Q: What does r²SCAN + SOC give for mobile holes (h⁺) in AgPtF5 (No. 15) (remark: The undoped crystal's own electrons and holes change the coefficient by 10 μV/K or more up to 10²⁰ per cm³ at 600 K and up to 10²¹ at 900 K, and the second set's often at heavier doping and lower temperature too. Those values, of which some even have their sign reversed, hang on the gap, and on giving electrons and holes the same relaxation time. r2SCAN usually makes a gap too narrow. HSE06 gives these bands a gap of 1.82 eV; The holes are so heavy that they may hop rather than move in bands, which the calculation assumes)?
A: The S at carrier concentration 1e+18 cm⁻³ and T = 300 K is 734 μV/K, the S at carrier concentration 1e+19 cm⁻³ and T = 300 K is 538 μV/K, the S at carrier concentration 1e+20 cm⁻³ and T = 300 K is 340 μV/K and the S at carrier concentration 1e+21 cm⁻³ and T = 300 K is 146 μV/K.

Q: What does r²SCAN + SOC give for mobile holes (h⁺) in Sr4SnS5 (No. 79)?
A: The S at carrier concentration 1e+18 cm⁻³ and T = 300 K is 638 μV/K, the S at carrier concentration 1e+19 cm⁻³ and T = 300 K is 439 μV/K, the S at carrier concentration 1e+20 cm⁻³ and T = 300 K is 239 μV/K and the S at carrier concentration 1e+21 cm⁻³ and T = 300 K is 36 μV/K.

Q: What does HSE06 + SOC give for electrons in C4H14O6P2Sn (P21/c)?
A: The S at carrier concentration 1e+18 cm⁻³ and T = 300 K is -614 μV/K, the S at carrier concentration 1e+19 cm⁻³ and T = 300 K is -417 μV/K, the S at carrier concentration 1e+20 cm⁻³ and T = 300 K is -228 μV/K and the S at carrier concentration 1e+21 cm⁻³ and T = 300 K is -80 μV/K.

Q: What does HSE06 + SOC give for mobile electrons in TaSeO5 (No. 1)?
A: The S at carrier concentration 1e+18 cm⁻³ and T = 300 K is -542 μV/K, the S at carrier concentration 1e+19 cm⁻³ and T = 300 K is -347 μV/K, the S at carrier concentration 1e+20 cm⁻³ and T = 300 K is -175 μV/K and the S at carrier concentration 1e+21 cm⁻³ and T = 300 K is -54 μV/K.

Task: estimate the HSE06 + SOC result for electrons in ZnTiF6 (R-3) (remark: The electrons are so heavy that they may hop rather than move in bands, which the calculation assumes).
Answer: S at carrier concentration 1e+18 cm⁻³ and T = 300 K -845 μV/K, S at carrier concentration 1e+19 cm⁻³ and T = 300 K -646 μV/K, S at carrier concentration 1e+20 cm⁻³ and T = 300 K -448 μV/K and S at carrier concentration 1e+21 cm⁻³ and T = 300 K -250 μV/K

Q: What does r²SCAN + SOC give for mobile electrons in NaCl-type TbBi (remark: The undoped crystal's own electrons and holes change the coefficient by 10 μV/K or more up to 10²¹ per cm³ at 300 K, up to 10²¹ at 600 K and up to 10²¹ at 900 K, and the second set's often at heavier doping and lower temperature too. Those values hang on the overlap, and on giving electrons and holes the same relaxation time. r2SCAN can close a real gap. In the DFT code and without spin-orbit coupling, HSE06 gives these bands no gap)?
A: The S at carrier concentration 1e+18 cm⁻³ and T = 300 K is -7 μV/K, the S at carrier concentration 1e+19 cm⁻³ and T = 300 K is -7 μV/K, the S at carrier concentration 1e+20 cm⁻³ and T = 300 K is -7 μV/K and the S at carrier concentration 1e+21 cm⁻³ and T = 300 K is -9 μV/K.

Task: estimate the HSE06 + SOC result for mobile electrons in stannite Cu2ZnSnSe4.
Answer: S at carrier concentration 1e+18 cm⁻³ and T = 300 K -197 μV/K, S at carrier concentration 1e+19 cm⁻³ and T = 300 K -66 μV/K and S at carrier concentration 1e+20 cm⁻³ and T = 300 K -51 μV/K

Task: estimate the r²SCAN + SOC result for mobile holes (h⁺) in Ti2FeNiSb2 (No. 160) (remark: The undoped crystal's own electrons and holes change the coefficient by 10 μV/K or more up to 10¹⁹ per cm³ at 900 K, and the second set's often at heavier doping and lower temperature too. Those values hang on the gap, and on giving electrons and holes the same relaxation time. HSE06 gives these bands a gap of 1.50 eV).
Answer: S at carrier concentration 1e+18 cm⁻³ and T = 300 K 627 μV/K, S at carrier concentration 1e+19 cm⁻³ and T = 300 K 430 μV/K, S at carrier concentration 1e+20 cm⁻³ and T = 300 K 239 μV/K and S at carrier concentration 1e+21 cm⁻³ and T = 300 K 99 μV/K

Q: What does HSE06 + SOC give for mobile holes (h⁺) in alpha-GeTe?
A: The S at carrier concentration 1e+18 cm⁻³ and T = 300 K is 465 μV/K, the S at carrier concentration 1e+19 cm⁻³ and T = 300 K is 270 μV/K, the S at carrier concentration 1e+20 cm⁻³ and T = 300 K is 110 μV/K and the S at carrier concentration 1e+21 cm⁻³ and T = 300 K is 35 μV/K.

Q: What does r²SCAN + SOC give for mobile holes (h⁺) in LiIrSn4 (No. 140) (remark: The undoped crystal's own electrons and holes change the coefficient by 10 μV/K or more up to 10²¹ per cm³ at 300 K, up to 10²¹ at 600 K and up to 10²¹ at 900 K, and the second set's often at heavier doping and lower temperature too. Those values, of which some even have their sign reversed, hang on the overlap, and on giving electrons and holes the same relaxation time. HSE06 gives these bands no gap)?
A: The S at carrier concentration 1e+18 cm⁻³ and T = 300 K is -21 μV/K, the S at carrier concentration 1e+19 cm⁻³ and T = 300 K is -20 μV/K, the S at carrier concentration 1e+20 cm⁻³ and T = 300 K is -15 μV/K and the S at carrier concentration 1e+21 cm⁻³ and T = 300 K is 25 μV/K.

Q: What does r²SCAN + SOC give for mobile holes (h⁺) in ordered Ba0.75Sr0.25S (No. 65)?
A: The S at carrier concentration 1e+18 cm⁻³ and T = 300 K is 600 μV/K, the S at carrier concentration 1e+19 cm⁻³ and T = 300 K is 404 μV/K, the S at carrier concentration 1e+20 cm⁻³ and T = 300 K is 226 μV/K and the S at carrier concentration 1e+21 cm⁻³ and T = 300 K is 107 μV/K.

Task: estimate the HSE06 + SOC result for mobile holes (h⁺) in Sc2O3 (No. 167).
Answer: S at carrier concentration 1e+18 cm⁻³ and T = 300 K 777 μV/K, S at carrier concentration 1e+19 cm⁻³ and T = 300 K 580 μV/K, S at carrier concentration 1e+20 cm⁻³ and T = 300 K 387 μV/K and S at carrier concentration 1e+21 cm⁻³ and T = 300 K 219 μV/K